{"compound": "CsSrNp2O7", "space_group": "P4/mmm, #123", "method": "r2SCAN shifted to the HSE06 gap", "refractive index at 589 nm (E ⊥ c)": 2.56, "index of refraction along c at a wavelength of 589 nm": 2.09}
{"compound": "C3H6N2O", "space_group": "I41/a", "method": "r2SCAN+rVV10 shifted to the HSE06 gap", "refractive index at 589 nm (E ⊥ c)": 1.62, "index of refraction along c at a wavelength of 589 nm": 1.75}